DFT results

r2SCAN meta-GGA predicts that LiMnCrF6 (R3, no. 146) has a calculated electronic band gap of 3.17 eV.